formula, space group, system, measured, theory, remark, result
trigonal TeP₂O₆F₂, "P-3, No. 147", -0.5% biaxial strain in the (0001) plane, -, HSE06+BSE, -, exciton binding energy (lowest direct state) 0.977 eV; E_X (lowest bright state) 4.204 eV; refractive index n at 589 nm with electron-hole interaction 1.921
monoclinic K₂ZrTiO₆, "Cm, No. 8", -, -, G0W0+BSE, -, exciton binding energy (lowest direct state) 1.014 eV; E_X (lowest bright state) 3.586 eV; refractive index n at 589 nm with electron-hole interaction 2.019
monoclinic BaHfAs₂O₈, "C2/m, No. 12", -, -, G0W0+BSE, -, exciton binding energy (lowest direct state) 1.388 eV; E_X (lowest bright state) 5.650 eV; refractive index n at 589 nm with electron-hole interaction 1.754
tetragonal SeO₂, "P4₂/mbc, No. 135", -, refractive index 1.76 (at 589 nm), HSE06+BSE, -, exciton binding energy (lowest direct state) 0.954 eV; E_X (lowest bright state) 4.369 eV; strong-absorption onset (α = 10 μm⁻¹) 4.204 eV; power reflection coefficient at 589 nm 13.88 %; index of refraction at 589 nm 2.188
Li6UO6, R-3m, -, -, HSE06+BSE, doubtful, exciton binding energy (lowest direct state) 2.257 eV
tetragonal SrHfO₃, "I4/mcm, No. 140", -, -, HSE06+BSE, -, exciton binding energy (lowest direct state) 0.626 eV; refractive index n at 589 nm with electron-hole interaction 2.050
wolframite-type ScTaO₄, -, -1% uniaxial strain along [010], -, G0W0+BSE, -, exciton binding energy (lowest direct state) 0.690 eV; refractive index n at 589 nm with electron-hole interaction 2.204
triclinic C₉H₁₁NO₃, "P1, No. 1", -, -, G0W0+BSE, -, exciton binding energy (lowest direct state) 1.722 eV; E_X (lowest bright state) 4.567 eV; refractive index n at 589 nm with electron-hole interaction 1.715
rhombohedral ZnPbF₆, "R-3, No. 148", -, -, G0W0+BSE, -, exciton binding energy (lowest direct state) 1.005 eV; refractive index n at 589 nm with electron-hole interaction 1.585
rhombohedral AgNO₃, "R-3c, No. 167", +1.5% shear strain between [0001] and [11-20], -, HSE06+BSE, -, exciton binding energy (lowest direct state) 1.451 eV; E_X (lowest bright state) 2.812 eV
trigonal CsZnBiBr₆, "P312, No. 149", on the lattice of CsCdBiBr6, -, HSE06+BSE, -, exciton binding energy (lowest direct state) 1.061 eV; E_X (lowest bright state) 3.369 eV; refractive index n at 589 nm with electron-hole interaction 2.203
Ca2STe, R3m, -, -, HSE06+BSE, -, exciton binding energy (lowest direct state) 0.388 eV; E_X (lowest bright state) 2.615 eV
trigonal CsKPbF₆, "P312, No. 149", -, -, HSE06+BSE, -, exciton binding energy (lowest direct state) 3.682 eV; E_X (lowest bright state) 2.770 eV
monoclinic C₇H₈S, "P2₁, No. 4", -, -, HSE06+BSE, -, exciton binding energy (lowest direct state) 1.220 eV; refractive index n at 589 nm with electron-hole interaction 1.877
SrSiF6, Fm-3m, -, -, HSE06+BSE, -, exciton binding energy (lowest direct state) 2.195 eV; refractive index n at 589 nm with electron-hole interaction 1.392
tetragonal Sr₂LaAgF₈, "I4/mmm, No. 139", on the lattice of Ca2LaAgF8, -, HSE06+BSE, doubtful, exciton binding energy (lowest direct state) 2.027 eV; refractive index n at 589 nm with electron-hole interaction 1.593
perovskite YScO₃, -, -3% uniaxial strain along [001], -, G0W0+BSE, -, exciton binding energy (lowest direct state) 0.585 eV; power reflection coefficient at 589 nm 12.53 %; index of refraction at 589 nm 2.096
tetragonal SnPbTi₂O₆, "I4mm, No. 107", -, -, HSE06+BSE, -, exciton binding energy (lowest direct state) 0.419 eV; E_X (lowest bright state) 2.882 eV; refractive index n at 589 nm with electron-hole interaction 2.603
CCl3F3Ge, C2/m, +1% uniaxial strain along [100], -, G0W0+BSE, -, exciton binding energy (lowest direct state) 2.898 eV; E_X (lowest bright state) 6.209 eV; refractive index n at 589 nm with electron-hole interaction 1.536
trigonal AlSiO₃, "P-31m, No. 162", -, -, HSE06+BSE, -, exciton binding energy (lowest direct state) 1.538 eV; E_X (lowest bright state) 5.662 eV; refractive index n at 589 nm with electron-hole interaction 1.770
rhombohedral YAsO₃, "R3m, No. 160", on the lattice of InAsO3, -, HSE06+BSE, -, exciton binding energy (lowest direct state) 0.825 eV; E_X (lowest bright state) 5.057 eV; refractive index n at 589 nm with electron-hole interaction 1.994
beta-CuCNS, "R3m, No. 160", -1.6% uniaxial strain along [11-20], -, HSE06+BSE, -, exciton binding energy (lowest direct state) 0.414 eV; E_X (lowest bright state) 3.285 eV; refractive index n at 589 nm with electron-hole interaction 2.335
rhombohedral MgTiO₃, "R32, No. 155", -, "MgTiO3 (geikielite (hexagonal), R-3): refractive index 2.19 (mean index)", HSE06+BSE, -, exciton binding energy (lowest direct state) 0.749 eV; E_X (lowest bright state) 2.939 eV; refractive index n at 589 nm with electron-hole interaction 2.573
orthorhombic ScNbO₄, "Cmmm, No. 65", -, -, G0W0+BSE, -, exciton binding energy (lowest direct state) 0.583 eV; refractive index n at 589 nm with electron-hole interaction 2.381